[DFT-r2SCAN] Sr₂Pd₄Zn₅ in Fmmm: elastic constant C11 = 110 GPa, elastic constant C12 = 51.4 GPa, elastic constant C13 = 72.3 GPa, elastic constant C22 = 92.8 GPa, elastic constant C23 = 64.3 GPa, elastic constant C33 = 134 GPa
[DFT-PBEsol] MnNF in Pmn21, at 2 GPa (remark: doubtful: it relaxed to a cell whose proportions differ from the given one's by over 8%): atomic volume = 9.5 Å³/atom
[DFT-r2SCAN] La16Ni8O33 in I-4, (101) surface, ending in O over Ni4O4, O and O and, on the other side, ending in 3 O over O and La: avg. surface energy γs = 1.05 J/m^2, average isotropic surface stress (positive = tensile) = 0.9 N/m
[r2SCAN+rVV10] RbAg₃Te₂ in C2/m: me* = 0.18 m_0
[r2SCAN+rVV10 with HSE06 band edges] Cmc2₁ K₂S₃(110)/I-42d MgGeAs₂(100) heterointerface: Ev(K₂S₃) - Ev(MgGeAs₂) = -0.800 eV, Ec(K₂S₃) - Ec(MgGeAs₂) = 0.0541 eV
[PET-MAD-S 1.6 (machine-learned potential)] ordered In₀.₄Al₀.₆As₀.₈Sb₀.₂ in I-4m2: C44 = 40.93 GPa, Poisson's ratio (Hill) = 0.282, estimated Vickers hardness (empirical correlation) = 4.598 GPa, polycrystalline longitudinal sound velocity = 4.661 km s⁻¹, shear sound speed (polycrystalline) = 2.567 km s⁻¹, elastic Debye temperature θD = 286.4 K
[DFT-r2SCAN] HfZrCuSi₄ in Cmcm: free-carrier plasma energy without interband screening = 3.42 eV, unscreened plasma energy (minimum over polarisation directions) = 2.02 eV, lowest plasmon energy = 18.57 eV, absorptance averaged over the solar spectrum in the opaque limit = 44 %, luminous transmittance of a 10 nm thick film = 19 %, spectral extent of optical hyperbolicity = 0.00 eV
[HSE06 + SOC] cubic antiperovskite Sr₃PN, free holes: Seebeck coefficient at 900 K and a carrier concentration of 1e+18 cm⁻³ = 644 μV/K, Seebeck coefficient at 900 K and a carrier concentration of 1e+19 cm⁻³ = 448 μV/K, Seebeck coefficient at 900 K and a carrier concentration of 1e+20 cm⁻³ = 257 μV/K, Seebeck coefficient at 900 K and a carrier concentration of 1e+21 cm⁻³ = 110 μV/K
[DFT-r2SCAN] Ag₄(SO₄)Te in P2₁3: max. thickness-shear k² = 0.1 %, max. e31,f (clamped film) = 0.05 C m⁻², (e31,f²/ε)_max = 0 GPa
[DFT-r2SCAN] Na2PuGeS4 in P2/m: magnetization M = 0.00 μ_B/atom
[r2SCAN+U+rVV10] CsMoCl₆ in R3m: distance to the convex hull = 38 meV/atom, crystal density = 2.89 g cm⁻³
[HISS] TiTaCo₃Ag in R3m: magnetization M = 1.14 μ_B/atom